Compound; Space group; Method; Remark; Formation energy [eV per atom]
VH4O2Br2; C2/m, No. 12; rMS-RPBEl; not the ground state; -0.93
Ta3RuAl2C; Fd-3m, No. 227; DFT-r2SCAN; -; -0.71
FeNiB2; Pmc21, No. 26; DFT-r2SCAN; -; -0.24
AgGeF5; C2/c, No. 15; DFT-r2SCAN; -; -2.25
SrMg2Ge; P4/nmm, No. 129; DFT-r2SCAN; -; -0.40
La2InSn; Imma; DFT-r2SCAN; -; -0.76
C14H18N4O2; P-1, No. 2; r2SCAN+rVV10; -; -0.10
LaAg5Al2; Immm, No. 71; DFT-r2SCAN; -; -0.18
MoRh8; I4/mmm, No. 139; optB88-vdW; doubtful: it includes the strain energy of another functional's geometry; -0.13
MgZrRhGa; F-43m, No. 216; DFT-r2SCAN; -; -0.60
AcMo3(BO3)4; R32, No. 155; r2SCAN+U; -; -2.62
CrRuSbO7; P21, No. 4; r2SCAN+U+rVV10; -; -1.54
Eu(ClO4)3; P63/m, No. 176; DFT-r2SCAN; -; -0.47
TaNb2Se5; P21/m, No. 11; r2SCAN+rVV10; -; -1.01
Mg2TaO4; P1, No. 1; DFT-r2SCAN; -; -2.91
BaAgSeF; P4/nmm, No. 129; DFT-r2SCAN; -; -2.29